Computed values

Q: What does PBEsol, quasi-harmonic to first order give for YZn4Al4P8 (P3m1)?
A: The isochoric thermal pressure coefficient at 300 K calculated with the PBEsol functional is 1.51 MPa/K.